Computed values

formula; symmetry; theory; remark; result
Ba3Sc2WO9; P-3m1, No. 164; HSE06; -; calculated smallest direct band-gap energy Eg,dir 3.93 eV
NaAlSiTe4; I222; r2SCAN+rVV10; -; static dielectric constant ε0 12
Li2PbSnS4; I-42m, No. 121; G0W0 from r2SCAN (with r2SCAN's spin-orbit coupling added); -; "smallest direct bandgap in single-shot GW (G₀W₀) with spin–orbit effects 2.58 eV; calculated difference between the direct and fundamental band gaps (G0W0+SOC) 0.10 eV"
CuFeCl4; P-42c; r2SCAN+rVV10; -; volume per atom 23 Å³/atom
HfSiN; Cmmm, No. 65; PET-OMat-S (machine-learned potential); without LO-TO splitting; highest Γ-point phonon frequency 679 1/cm
LiInTe2; P-4m2, No. 115; PBE; -; magnetic moment 0.0 μB/atom
LiCdAl3As4; P63mc, No. 186; HSE06+D3; -; "calculated smallest direct band-gap energy Eg,dir 2.10 eV; density 4.37 g/cm³; E_compound − E_competing phases 66 meV atom⁻¹"
BaPt; P63/mmc, No. 194; anisotropic Eliashberg theory in PBEsol; -; critical temperature within the anisotropic Migdal–Eliashberg formalism 0.0 K